Formula  Symmetry  Method  Result
Sn2Nb2O5  P-1  r2SCAN+rVV10  unit-cell volume 1174 Å³; number of atoms in the cell 72; volume per atom 16.31 Å³
WCu  P-1  r²SCAN  volume of the conventional unit cell (Z = 24) 666.7 Å³
Ag2PdCoF7  Imma  PBE+U  cell volume V (44 atoms) 635.4 Å³
NiClI  R3m  rev-vdW-DF2  cell volume (hexagonal axes, 9 atoms) 215.7 Å³; volume per atom 23.97 Å³
K3GdF6  P21/c  vdW-DF2  cell volume V 395.2 Å³; number of atoms in the cell 20; volume per atom 19.76 Å³
Zn2Si2AsP3  C2  r2SCAN+rVV10  unit-cell volume (16 atoms) 309.6 Å³
TaMoS4  Amm2  r2SCAN+D3(BJ)  cell volume (Z = 2) 224.0 Å³
Mg4Si  P4/mmm  r²SCAN  unit-cell volume 309.6 Å³; number of formula units Z 3